r2SCAN run on TaNb14W (Cmmm) finished: energy above hull (E_hull) = 12 meV per atom, cohesion energy = 6.62 eV per atom, total density of states (TDOS) at EF = 1.28 per eV per atom, Sommerfeld parameter γ from the bare DOS at EF = 48.2 mJ/(mol K²), mass density = 9.68 g/cm^3, ΔEf with SOC = 0.000 eV per atom
r2SCAN run on PbCa2Si3O9 (No. 2) finished: phonon entropy Sph(50 K) = 22 J/(mol K), phonon entropy Sph(100 K) = 74 J/(mol K), phonon entropy Sph(200 K) = 182 J/(mol K), phonon entropy Sph(298 K) = 273 J/(mol K), phonon entropy Sph(600 K) = 482 J/(mol K), phonon entropy Sph(1000 K) = 658 J/(mol K)
PBEsol+DMFT run on W3VS3Se5 (No. 156) finished: Sommerfeld coefficient γ = 14.28 mJ/(mol K²)
r2SCAN+rVV10 run on Sn2SbTe4 (No. 65) finished: energy above hull (E_hull) = 34 meV per atom, cohesion energy = 3.00 eV per atom, total density of states (TDOS) at EF = 0.54 per eV per atom, Sommerfeld parameter γ from the bare DOS at EF = 8.96 mJ/(mol K²), mass density = 6.25 g/cm^3, ΔEf with SOC = -0.172 eV per atom
PBEsol+DMFT run on Fe-In compound FeIn (No. 221) finished: Sommerfeld coefficient γ = 49.16 mJ/(mol K²)
r2SCAN, quasi-harmonic to first order, at constant pressure, with the electrons' part, if any run on sodalite-type tetracalcium trialuminate (Ca4Al6O13) finished: r2SCAN-calculated heat capacity Cp at room temperature = 400 J/(mol K)
r2SCAN+rVV10 run on Ir-In-Bi compound Ir4InBi12 (No. 204) finished: energy above hull (E_hull) = 15 meV per atom, cohesion energy = 3.79 eV per atom, total density of states (TDOS) at EF = 0.32 per eV per atom, Sommerfeld parameter γ from the bare DOS at EF = 12.9 mJ/(mol K²), mass density = 12.23 g/cm^3, ΔEf with SOC = 0.018 eV per atom
PBEsol+DMFT run on CoMo3 (Immm), -0.5% uniaxial strain along [001] finished: Sommerfeld coefficient γ = 23.864 mJ/(mol K²)